r2SCAN+rVV10 run on orthorhombic Sr₂SnS₃ in Immm, #71 finished: calculated smallest same-k valence-to-conduction gap with SOC = 1.77 eV
r2SCAN+rVV10 run on triclinic MoTe₄Br in P-1, #2 finished: calculated smallest same-k valence-to-conduction gap with SOC = 0.97 eV
DFT (r2SCAN) run on monoclinic Li₄PbPdO₆ in C2, #5 finished: calculated smallest same-k valence-to-conduction gap with SOC = 2.34 eV
r2SCAN+rVV10 run on Mg2Ga2Te2S3 in P-3m1 finished: calculated smallest same-k valence-to-conduction gap with SOC = 2.25 eV
r2SCAN+rVV10 run on Rb2NaBiCl6 in P21/c finished: calculated smallest same-k valence-to-conduction gap with SOC = 3.30 eV
r2SCAN+rVV10 run on KIBr6 in P1 finished: calculated smallest same-k valence-to-conduction gap with SOC = 1.60 eV